compound	space group	functional	result
Fr2CdNiF6	R-3m	r2SCAN+U	cell volume (hexagonal axes) 1590 Å³; number of formula units Z 9
AsPTe3	C2/m	r2SCAN+rVV10	unit-cell volume (20 atoms) 564.9 Å³; volume per atom 28.25 Å³
cubic Cd₂Ba	Fd3̄m, #227	LAK	unit cell volume (Z = 8) 811.2 Å³
tetragonal CaSrTe₄	P4/nbm, #125	r2SCAN	conventional cell volume 401.3 Å³; number of formula units Z 2
trigonal ordered Na₀.₅Li₀.₅S	P3m1, #156	PBEsol+D3(BJ)	cell volume V (16 atoms) 288.5 Å³; volume per atom 18.03 Å³
cubic Zn₂UPa	F4̄3m, #216	PBE	cell volume V 324.8 Å³; number of atoms in the cell 16
Sc3B4C	Cm	r2SCAN	cell volume (64 atoms) 677.8 Å³; volume per atom 10.59 Å³
orthorhombic SrO₂	Immm, #71	MACE-MPA-0 (machine-learned potential)	unit cell volume 94.16 Å³; number of formula units Z 2; volume per atom 15.69 Å³
trigonal CuNaF₄	P3̄, #147	r2SCAN	unit-cell volume 215.6 Å³; number of atoms in the cell 18; volume per atom 11.98 Å³
monoclinic Cd₄MgS₃TeSe	Pm, #6	r2SCAN	unit cell volume 549.7 Å³; number of formula units Z 2
WSTe	P-6m2	PET-MAD-S 1.6+D3(BJ) (machine-learned potential)	conventional cell volume (6 atoms) 127.4 Å³; volume per atom 21.24 Å³
hexagonal MoGe₂	P6₂22, #180	r2SCAN	unit cell volume (9 atoms) 135.3 Å³
tetragonal Nb₂HfN₃	I4/mmm, #139	PBEsol	cell volume (Z = 2) 130.2 Å³
Mn2Pt3Cu3	Pmmm	r2SCAN	volume of the unit cell (8 atoms) 109.8 Å³
hexagonal Sn₄C₂TeSe	P6̄m2, #187	r2SCAN	unit-cell volume 162.6 Å³; number of formula units Z 1
orthorhombic NiFeSi₂	Pmn2₁, #31	PBEsol	cell volume V (Z = 2) 91.92 Å³
orthorhombic Ga₃In₂As₃Sb₂	Imm2, #44	PBEsol	unit-cell volume 542.0 Å³; number of atoms in the cell 20
rhombohedral AgLi₂SbBr₆	R3, #146	r2SCAN+rVV10	volume of the conventional unit cell (hexagonal axes, Z = 3) 789.6 Å³
monoclinic Ga₂PAs	P2₁/m, #11	PBEsol	unit cell volume 172.4 Å³; number of formula units Z 2
ullmannite-type IrSbS	-	r2SCAN+rVV10	volume of the unit cell (Z = 4) 221.8 Å³; volume per atom 18.48 Å³
Si4CSn3	Pm	r2SCAN+rVV10	volume of the unit cell 174.7 Å³; number of atoms in the cell 8
YCuP	P-6m2	r2SCAN	volume of the unit cell (Z = 1) 52.64 Å³
orthorhombic Sn₂LaCa	Amm2, #38	r2SCAN	unit cell volume 250.0 Å³; number of atoms in the cell 8; volume per atom 31.25 Å³
PrTa2Si2C	P4/mmm	r2SCAN	volume of the conventional unit cell 104.0 Å³; number of formula units Z 1